Formula; Space group; Theory; Unit cell volume [Å³]; Number of formula units Z; Volume per atom [Å³]
Pb4Se3Te; C2/m; GFN1-xTB (tight binding); 430.0; 2; 26.88